DFT results

ErVB4 (Pbam) by DFT-r2SCAN → interband ε2 (0.5 eV) 38, interband ε2 (0.75 eV) 29, interband ε2 (1 eV) 28, interband ε2 (1.25 eV) 24, interband ε2 (1.5 eV) 20, interband ε2 (2 eV) 17
Al8C3N4 (R-3m), at 600 K by DFT-r2SCAN (remark: metallic, and in good metals electrons carry most of the heat; the lattice part leaves out scattering by electrons, so may be too high) → lattice thermal conductivity (a) 25 W/(m K), lattice thermal conductivity (b) 25 W/(m K), lattice thermal conductivity (c) 15 W/(m K)
Pt3Te2 (R32, #155) by DFT-HSE06 → computed band gap 0.0 eV
C7H7NO6Sr (P-1, #2) by r2SCAN+rVV10 → bulk over shear modulus 2.01, longitudinal sound speed 4.92 km/s, transverse sound speed 2.69 km/s, mean sound speed 3.00 km/s, Debye temperature 414 K, minimum lattice thermal conductivity 1.2 W/(m K)
FeCoB amorphous alloy (atomic ratio Fe:Co:B = 81:8:11) by DFT-r2SCAN (remark: a learned potential made the glass) → density 7.56 g/cm³
Ca2LaBiO6 (C2/m, #12) by r2SCAN+D3(BJ)-ATM → lowest optical phonon at the zone centre (negative if imaginary) -39.72 cm⁻¹, mean electronic relative permittivity 4.181, long-wavelength refractive index (mean over directions) 2.045
Al2SiTe (I-42d), Si on Al's site by r2SCAN+rVV10 with HSE06 band edges → emission width at 300 K (hole capture at charge -1) 0.41 eV
Ni3Mo2Al (P4/mmm, #123) by DFT-PBEsol → density of states within about 0.2 eV of the Fermi level 0.816 states/eV per atom, shear modulus (Hill average) 107.8 GPa, Young's modulus (Hill average) 279.6 GPa, elastic constant C11 393.3 GPa, elastic constant C12 123.7 GPa, elastic constant C13 184.6 GPa
bixbyite indium oxide (Ia-3, #206), C–Al defect pair (C_O–Al_In) by PBE0 → binding energy (positive if they attract) (Al_In(0) + C_O(+2) → Al_In–C_O(+2)) 0.85 eV
Fe2CoSnC (Cmmm, #65) by DFT-r2SCAN → volume 12 Å³/atom
Sr3In2SnGe (Imm2) by DFT-HSE06 → lowest optical phonon at the zone centre (negative if imaginary) 41.87 cm⁻¹
YInSc2Te2 (P4mm, #99), -0.8% (001) biaxial strain by PET-OMat-S (machine-learned potential) (remark: without LO-TO splitting) → highest zone-center phonon 252 cm-1